Simulation summary

Ti2AlSi2 (Pmmn, #59), partner: Cu(001) by r²SCAN → r2SCAN work of adhesion to Cu(001) 3.32 J/m^2, r2SCAN wetting ratio with Cu(001) 0.95
Pb2Bi2Se5 (P-3m1, #164) by r²SCAN with spin–orbit coupling (remark: The undoped crystal's own electrons and holes change the coefficient by 10 μV/K or more up to 10¹⁸ per cm³ at 300 K, up to 10¹⁹ at 600 K and up to 10²⁰ at 900 K, and the second set's often at heavier doping and lower temperature too. Those values hang on the gap, and on giving electrons and holes the same relaxation time. r2SCAN usually makes a gap too narrow. HSE06 gives these bands a gap of 0.30 eV) → Seebeck coefficient Sa of the undoped material at 300 K -96 uV/K, intrinsic Seebeck coefficient along the c axis at 600 K 284 uV/K, intrinsic Seebeck coefficient along the c axis at 900 K 336 uV/K
cobalt distannide (110) (I4/mcm) deposited on phosphorus (010) (Cmce) by r²SCAN+rVV10 with HSE06 band edges (remark: this method failed a lab check: a barrier's change between two metals on one substrate) → barrier height ΦBn 0.23 eV, barrier height ΦBp 0.16 eV
Li2AgUBr8 (P-1) by HSE06 → calculated bandgap energy 1.9 eV
Ta2Te3 (20-1) (C2/m) grown on potassium bromide (100) (Fm-3m) by r²SCAN+rVV10 (remark: this method failed a lab check: work of separation) → ideal work of separation (W_sep) 0.211 J/m^2
CaZnSbH (R-3m, #166), (11-20) surface plane, 6.5 Å slab by PBEsol → surface ionisation energy 4.2 eV
CaV2O5 (Pmmn, #59) by PBEsol+U → low-frequency dielectric constant 10
a-Ta0.87Hf0.13O2.43 by r²SCAN+rVV10 (remark: a learned potential made the glass) → material density 7.648 g/cc, Young's modulus E 96.967 GPa, mean coordination of the cations 5.771, bond length (mean) 1.981 Å, formation energy -3.098 eV per atom